First-principles data

Calculations on Ca on Ga's site next to interstitial Be in wurtzite GaN (P63mc) with HSE06 yield a binding energy (positive if they attract) (Fermi level at the valence band's top) of 1.06 eV, a binding energy (positive if they attract) (Fermi level at mid-gap) of 1.58 eV, a binding energy (positive if they attract) (Fermi level at the conduction band's bottom) of 1.58 eV and a binding energy (positive if they attract) (between neutral defects) of 4.29 eV.

With HSE06, we obtain for a Mg–Y defect pair (Mg_{Ti}–Y_{Ti}) in anatase (titania) a binding energy (positive if they attract) (Fermi level at mid-gap) of -0.16 eV and a binding energy (positive if they attract) (Fermi level at the conduction band's bottom) of -0.16 eV.

Calculations on Sc on Hf's site next to Ti on Hf's site in HfZrO4 (Pc) (an ordered alloy) with PBE0 (remark: the host may rearrange around Sc_Hf–Ti_Hf(+2); the host may rearrange around Sc_Hf(+1)) yield a binding energy (positive if they attract) (Sc_Hf(+1) + Ti_Hf(+1) → Sc_Hf–Ti_Hf(+2)) of 0.03 eV.

With HSE06, we obtain for Mg on Zr's site next to Sr on Zr's site in monoclinic ZrO2 (P21/c) (remark: the host may rearrange around Mg_Zr–Sr_Zr(0); the host may rearrange around Sr_Zr(0)) a binding energy (positive if they attract) (Mg_Zr(0) + Sr_Zr(0) → Mg_Zr–Sr_Zr(0)) of 0.92 eV.

Calculations on an As–C defect pair (As_{Si}–C_{Si}) in zinc-blende SiGe (No. 216) (an ordered alloy) with r2SCAN (remark: As_Si–C_Si(+1) can rearrange into a lower defect; C_Si(0) can rearrange into a lower defect) yield a binding energy (positive if they attract) (As_Si(+1) + C_Si(0) → As_Si–C_Si(+1)) of 0.05 eV.

Calculations on Cu on Ga's site next to Ga on As's site in zinc-blende GaAs (F-43m) with r2SCAN (remark: Cu_Ga–Ga_As can rearrange into a lower defect) yield a binding energy (positive if they attract) (Cu_Ga(-1) + Ga_As(+1) → Cu_Ga–Ga_As(0)) of 1.32 eV, a binding energy (positive if they attract) (Cu_Ga(-1) + Ga_As(0) → Cu_Ga–Ga_As(-1)) of 1.06 eV and a binding energy (positive if they attract) (Cu_Ga(-1) + Ga_As(-1) → Cu_Ga–Ga_As(-2)) of 0.81 eV.

Calculations on As on C's site next to O on C's site in C (Fd-3m) with r2SCAN yield a binding energy (positive if they attract) (As_C(+1) + O_C(+1) → As_C–O_C(+2)) of -0.11 eV and a binding energy (positive if they attract) (As_C(+1) + O_C(0) → As_C–O_C(+1)) of 1.36 eV.

Calculations on B on Si's site next to Ge on Si's site in alpha-quartz SiO2 (P3221) with HSE06 yield a binding energy (positive if they attract) (B_Si(0) + Ge_Si(0) → B_Si–Ge_Si(0)) of 0.10 eV.

With HSE06, we obtain for a S–vacancy defect pair (S_{N}–Vac_{N}) in c-boron nitride (remark: S_N–v_N(0) can rearrange into a lower defect; S_N–v_N can rearrange into a lower defect; v_N can rearrange into a lower defect) a binding energy (positive if they attract) (between neutral defects) of 3.37 eV.

Calculations on a P–Si defect pair (P_{Si}–Si_{Hf}) in hafnium orthosilicate (No. 141) with r2SCAN yield a binding energy (positive if they attract) (P_Si(+1) + Si_Hf(0) → P_Si–Si_Hf(+1)) of 0.60 eV and a binding energy (positive if they attract) (P_Si(+1) + Si_Hf(-1) → P_Si–Si_Hf(0)) of 0.79 eV.